Computed values

At the BEEF-vdW level, LaPt3Zn2 (space group P6/mmm) shows a cell volume V (6 atoms) of 112.7 Å³.
At the PBEsol level, ZrFeH (space group Pmma) shows a cell volume V (Z = 2) of 66.89 Å³.
At the MACE-MPA-0 (machine-learned potential) level, orthorhombic LaCo₄Si (space group Cmmm) shows a cell volume V (Z = 2) of 172.4 Å³.
According to PBE, antifluorite K₂Te has a cell volume V of 557.7 Å³ and a number of atoms in the cell of 12.
At the PBE level, CaSnO3 (space group R-3) shows a cell volume V (hexagonal axes, 30 atoms) of 414.4 Å³.
According to SCAN, sulvanite-type Cu3VTe4 (space group P-43m) has a cell volume V of 198.7 Å³ and a number of atoms in the cell of 8.
At the EAM (force field) level, Co3Cu4Pt (space group P3m1) shows a cell volume V of 94.28 Å³ and a number of atoms in the cell of 8.
According to r2SCAN, orthorhombic Ba₃Mg₄O₇ (space group Immm) has a cell volume V (28 atoms) of 466.4 Å³ and a volume per atom of 16.66 Å³.
At the r2SCAN+rVV10 level, monoclinic PbSiGe₂ (space group C2/m) shows a cell volume V of 412.1 Å³ and a number of formula units Z of 4.
According to r2SCAN+rVV10, Sc2Sn3N4 (space group P3m1) has a cell volume V (72 atoms) of 1080 Å³.
At the r2SCAN+rVV10 level, orthorhombic Sb₂O₃ (space group Cmc2₁) shows a cell volume V (20 atoms) of 344.2 Å³.
At the MACE-MPA-0 (machine-learned potential) level, tetragonal ScTi₂Co₃ (space group P4/mmm) shows a cell volume V (6 atoms) of 83.27 Å³ and a volume per atom of 13.88 Å³.